Calculated properties

C30H34O8 [C2, monoclinic] by r2SCAN+rVV10 -> ΔE_hull 206 meV per atom, E_coh 4.86 eV/atom, mass per unit volume 1.44 g/cm3
Ho1 N2 Tb1 [R-3m, rhombohedral] by r2SCAN meta-GGA -> in-plane (ab) hole effective mass 0.46 m_0, hole effective mass along [001] 0.47 m_0
LaSn3 (100) [Pm-3m] on a Cu3TaS4 (100) [P-43m] substrate by r2SCAN+rVV10 -> minimum distance across the interface d_min 2.73 Å, interface dipole 0.15 eV
C1 Co2 Sc2 Sn2 [C2/m, monoclinic] by r2SCAN meta-GGA -> 5p orbital population per Sn atom (occupied states) 3.0, DOS-weighted average of E − EF over occupied Sn 5p states -3.18 eV, 2p orbital population per C atom (occupied states) 3.4, DOS-weighted average of E − EF over occupied C 2p states -4.27 eV
GdFe(CN)6·4H2O [Cmcm, orthorhombic] by r2SCAN+rVV10 -> C11 61.0 GPa, C12 24.4 GPa, C13 34.7 GPa, C22 47.0 GPa, C23 30.5 GPa, C33 56.7 GPa
Ag1 As1 Ca1 [P63/mmc, hexagonal] by r2SCAN meta-GGA -> EFG tensor eigenvalue Vzz for As -8.61 ×10²¹ V/m², As quadrupolar asymmetry parameter ηQ 0.00, As quadrupolar coupling magnitude 64.7 MHz, maximum arsenic nuclear quadrupole resonance (NQR) frequency 32.4 MHz
KScSnBr6 [P-31c] by r2SCAN+rVV10 -> ΔE_hull 29 meV per atom, E_coh 3.52 eV/atom, mass per unit volume 3.66 g/cm3, formation energy E_f calculated with spin–orbit coupling (SOC) -1.567 eV/atom
C18H32MnN2O8P2 [P-1], (001) surface, ending in H (out of HPO) over N (out of H2N), C, H (out of C3H3), C, CH, C, C and 2 H, from the bulk band edges by r2SCAN+rVV10 -> VBM depth below vacuum 4.34 eV
Ca1 In8 Mn4 [I4/mmm, tetragonal] by r2SCAN meta-GGA -> Ca 3d partial density of states at the Fermi level per eV per Ca atom 0.27, Mn 3d partial density of states at the Fermi level per eV per Mn atom 0.53, In 5s partial density of states at the Fermi level per eV per In atom 0.071, In 5p partial density of states at the Fermi level per eV per In atom 0.26
tetragonal AgGaS2 by DFT-LDA -> stiffness matrix element C13 67.82 GPa, stiffness matrix element C33 87.98 GPa, stiffness matrix element C44 24.17 GPa, Voigt-Reuss-Hill Poisson ratio ν_VRH 0.379, vL (polycrystal) 4.648 km s⁻¹, isotropic aggregate VS 2.051 km s⁻¹; vs measured: C13 = 59.2 GPa (tetragonal, single crystal, 298 K), C33 = 75.8 GPa (chalcopyrite, Brillouin scattering), C44 = 24.1 GPa (chalcopyrite, Brillouin scattering), Poisson's ratio = 0.37
Bi2 O7 Si2 [C2/m, monoclinic], at 12 GPa by DSH -> computed band-gap energy 4.95 eV
As4 Co6 Zn1 [P-6m2, hexagonal] by r2SCAN meta-GGA -> nearest-neighbour Co–As distance 2.26 Å, nearest-neighbour Zn–As distance 2.76 Å
Cu3 Hf4 O12 Sr1 [Im-3, cubic] by r2SCAN meta-GGA -> Pugh ratio (K/G) 2.01, longitudinal wave speed cL 6.42 km s⁻¹, transverse acoustic velocity 3.51 km s⁻¹, average elastic wave velocity vm 3.91 km s⁻¹, Debye temperature 514 K, theoretical minimum κL 1.5 W/mK
Na1 Ni4 O12 P3 [Pnnm, orthorhombic] by r2SCAN+U -> formation energy per atom -2.05 eV/atom
AlRe–a-Al2O3 interface by r2SCAN with HSE06 band edges (remark: a learned potential made the glass; doubtful) -> ΦBp 4.407 eV
Eu2SeI2 [R-3m] by r2SCAN+rVV10 shifted to the HSE06 gap -> long-wavelength index of refraction 2.31, electronic part of the relative permittivity (εel) 5.32, refractive index at 589 nm 2.60, long-wavelength Δn 0.220, birefringence Δn at 589 nm 0.112, E_onset (direct absorption, α = 1/μm) 1.97 eV
As1 Au1 O4 Pb1 [P-1, triclinic] by HSE06 hybrid DFT (remark: doubtful: it includes the strain energy of another functional's geometry) -> formation energy per atom -1.02 eV/atom
C30H26Cu3N4O10 [P-1, triclinic], (01-1) face, H (out of CH) termination above H (out of CH2), a half layer of H, C, C (out of CH) and 2 H, from the bulk band edges by HSE06 hybrid DFT -> VBM depth below vacuum 5.25 eV
Ag1 Si2 Y2 [P4/mbm, tetragonal] by r2SCAN meta-GGA -> absorptive part of the interband relative permittivity at 3 eV 13, absorptive part of the interband relative permittivity at 5 eV 8.6
N18 Ta3 W8 [Amm2, orthorhombic] by r2SCAN meta-GGA -> elastic shear modulus 187 GPa, modulus of elasticity 461 GPa
In1 Sn2 Te3 [P-3m1, trigonal] by optB86b-vdW -> mass per unit volume 6.47 g/cm3, formation energy with respect to competing phases 9 meV per atom, total DOS at the Fermi energy 0.43 per eV per atom
Cu4 Ru1 Ta1 [F-43m, cubic] by r2SCAN meta-GGA -> mass per unit volume 11.84 g/cm3, mean nearest-neighbour distance 2.502 Å, a 6.701 Å, ⟨dNN⟩ (Ru site, 16-fold coordination) 2.809 Å
HgBeSi2N4 [I-4] by r2SCAN meta-GGA -> B0 201 GPa
B12 C2 Mg1 [Imma, orthorhombic] by r2SCAN meta-GGA -> hydrostatic pressure coefficient of the energy gap -3.8 meV/GPa, computed slope of Eg versus the natural logarithm of volume 0.89 eV, computed hydrostatic deformation potential of the lowest direct gap (dE/d ln V) -0.08 eV, bulk modulus (K) 234 GPa